DFT results

With r²SCAN, we obtain for BaMnTeO6 in P312 a volume of the unit cell of 131.4 Å³, a number of atoms in the cell of 9 and a volume per atom of 14.60 Å³. With rev-vdW-DF2, we obtain for SbBN2 in P-6m2 a unit cell volume of 177.7 Å³, a number of formula units Z of 3 and a volume per atom of 14.81 Å³. Calculations on PdSi3P4 in P-43m with r2SCAN+rVV10 yield a unit cell volume (8 atoms) of 145.5 Å³ and a volume per atom of 18.19 Å³. Calculations on LiFe3O5 in P1 with r²SCAN yield a cell volume (Z = 1) of 114.1 Å³. With r²SCAN, we obtain for Sr in Fm-3m a cell volume V (4 atoms) of 226.6 Å³ and a volume per atom of 56.65 Å³. With GGA-PBEsol, we obtain for A15 V3Sn in Pm-3n a cell volume V of 117.7 Å³ and a number of atoms in the cell of 8. With r²SCAN, we obtain for La3Pd2PtSn3 in P-62m a cell volume (9 atoms) of 215.9 Å³. With GGA-PBEsol, we obtain for Al3PAsSb in P3m1 a conventional cell volume (Z = 1) of 143.8 Å³. With GGA-PBE, we obtain for MoS2 in F-43m a unit cell volume (Z = 16) of 886.1 Å³. Calculations on Sc2Pt4AlSn in Amm2 with r²SCAN yield a unit cell volume (Z = 2) of 280.8 Å³. With optPBE-vdW, we obtain for RuCu3 in I4/mmm a unit cell volume (Z = 2) of 101.9 Å³ and a volume per atom of 12.74 Å³. With GGA-PBEsol, we obtain for Co6PdPt in Fm-3m a unit cell volume of 374.1 Å³, a number of atoms in the cell of 32 and a volume per atom of 11.69 Å³. With r²SCAN, we obtain for Ba2SnTiO6 in Fm-3m a unit cell volume (40 atoms) of 537.8 Å³. With rVV10, we obtain for CuZn2AlTe4 in I-42m a unit cell volume of 467.9 Å³ and a number of formula units Z of 2. Calculations on Al2SnO4 in Ama2 with r²SCAN yield a unit-cell volume of 393.4 Å³ and a number of formula units Z of 4. With revTPSS, we obtain for CdZn3Se3Te in R3m a unit cell volume (hexagonal axes) of 604.6 Å³, a number of formula units Z of 3 and a volume per atom of 25.19 Å³. With LDA, we obtain for Be5Pd in F-43m a unit-cell volume of 205.1 Å³, a number of formula units Z of 4 and a volume per atom of 8.545 Å³. With GGA-PBEsol, we obtain for rock salt lutetium bismuthide a cell volume of 230.8 Å³ and a number of atoms in the cell of 8. With r²SCAN, we obtain for HfMnCoPt in Pmmm (remark: doubtful: it relaxed to a cell whose proportions differ from the given one's by over 8%) a volume of the unit cell of 61.91 Å³ and a number of atoms in the cell of 4. Calculations on Zn3In2O6 in R3m with r²SCAN yield a conventional cell volume (hexagonal axes) of 419.8 Å³, a number of formula units Z of 3 and a volume per atom of 12.72 Å³. Calculations on ErMg3 in Pm-3m with GGA-PBEsol yield a unit cell volume of 97.24 Å³ and a number of formula units Z of 1. With LDA, we obtain for famatinite-type Cu3AsSe4 a conventional cell volume (16 atoms) of 327.4 Å³ and a volume per atom of 20.46 Å³. Calculations on Co2PtNi in R3m with EAM (force field) yield a cell volume V (hexagonal axes, Z = 3) of 144.0 Å³. With r²SCAN, we obtain for NdP in Fm-3m a cell volume of 206.1 Å³, a number of formula units Z of 4 and a volume per atom of 25.76 Å³. With r2SCAN+rVV10, we obtain for SnGe2Te3 in P3m1 a unit-cell volume (Z = 1) of 173.8 Å³ and a volume per atom of 28.97 Å³. Calculations on Hf2SnSe6 in C2/m with rVV10 yield a unit cell volume (18 atoms) of 477.0 Å³ and a volume per atom of 26.50 Å³. With r²SCAN, we obtain for WAlC2 in P6_3/mmc a unit cell volume of 78.64 Å³ and a number of formula units Z of 2. With r²SCAN, we obtain for Sm3Bi2 in I4/mmm a unit-cell volume of 639.4 Å³ and a number of formula units Z of 4. With r2SCAN+rVV10, we obtain for LiTb2Bi4 in P-4m2 a volume of the conventional unit cell of 192.8 Å³ and a number of atoms in the cell of 7. Calculations on Nb2TiSiC4 in P3m1 with HSE06 yield a cell volume V of 102.1 Å³ and a number of formula units Z of 1. With r2SCAN+rVV10, we obtain for PbO (lead(II) oxide) in P6_3mc a volume of the conventional unit cell (8 atoms) of 167.4 Å³. With r²SCAN, we obtain for Rb2Ba2Ir2O9 in P-3m1 a unit cell volume (15 atoms) of 235.7 Å³.